Simulation summary

Task: estimate the r²SCAN result for trigonal RbK2DyV2O8 (P-3m1).
Answer: conduction-band effective mass parallel to the ab plane 1.4 m_e and effective electron mass in the c direction 3.5 m_e

Q: What does r2SCAN+rVV10 give for Li(N2H4)(BH4) (Cc)?
A: The effective mass of electrons at an angle of 21° to [101] is 1.6 m_e, the effective mass of electrons at an angle of 11° to [10−1] is 2.6 m_e and the m_e* along b is 2.7 m_e.

Task: estimate the r2SCAN+rVV10 result for monoclinic C11H13N5NiOS4 (P21).
Answer: m_e* along b 2.8 m_e, effective mass m_n* for electrons 2° away from the a axis 5.5 m_e and effective electron mass at 2° to the ab-plane normal 17 m_e

Q: What does r2SCAN+rVV10 give for orthorhombic Cs2CdBrCl3 (Immm)?
A: The m_e* along b is 0.38 m_e, the electron mass parallel to the a-axis is 0.42 m_e and the effective electron mass in the c direction is 1.1 m_e.

Task: estimate the r2SCAN+U result for rhombohedral Co3O3(PO4) (R3m).
Answer: conduction-band effective mass parallel to the ab plane 19 m_e

Task: estimate the r²SCAN result for Na2Cr3NbSe8 (P2/m).
Answer: m_e* along b 0.24 m_e and electron mass parallel to the a-axis 8.3 m_e

Q: What does r²SCAN give for monoclinic Li5NbO5 (C2/c)?
A: The m_e* along b is 0.97 m_e, the effective electron mass at 2° to the ab-plane normal is 1.1 m_e and the effective mass m_n* for electrons 2° away from the a axis is 1.2 m_e.

Task: estimate the r2SCAN+rVV10 result for monoclinic RbCuCl4 (P21/c).
Answer: m_e* at 2° from the (100) plane normal 3.2 m_e, m_e* along b 14 m_e and electron effective mass along a direction 2° from [001] 17 m_e